| Compound | Symmetry | Functional | Energy of formation [eV per atom] |
|---|---|---|---|
| Ti2Au4Cd3 | P-3m1 | r²SCAN | -0.25 |
| MnCu5 | C2/m | r²SCAN | 0.00 |
| Ta5VPt2 | P-4m2 | r²SCAN | -0.46 |
| Sc3Ge2N4 | P-3m1 | r²SCAN | -1.22 |
| La6Ir2TeSe3 | C2/m | r2SCAN+rVV10 | -1.69 |
| Ba2Te3 | P-1 | r2SCAN+rVV10 | -1.63 |
| CdHg3Zn2S6 | P3m1 | SevenNet-l3i5 (machine-learned potential) | -0.42 |
| wurtzite-stannite Cu2CdSiS4 | - | r²SCAN | -0.64 |